DFT results

r2SCAN+rVV10 with HSE06 band edges predicts that a N_Se center in hafnium triselenide (space group P2₁/m, no. 11) (2e (0.61, 0.25, 0.83), under optimal growth conditions for forming this defect) has a defect formation enthalpy with the Fermi energy at midgap of 2.73 eV. r2SCAN gives Y₆Pd₅Sn intermetallic (space group Cmmm, no. 65) a volume per atom of 22.3 Å³ per atom. r2SCAN+rVV10 gives LiScPuCl₆ (lithium scandium plutonium chloride) (space group P3̄1c, no. 163) a J_s of 0.32 T and a spin polarization P at the Fermi energy of 100 %. HSE06 gives the (Ti_Hf–V_Hf) defect complex in hafnium silicate (space group I4₁/amd, no. 141) (remark: the host may rearrange around Ti_Hf–v_Hf(+1)) a total magnetization for charge state q = +1 of 1 Bohr magnetons.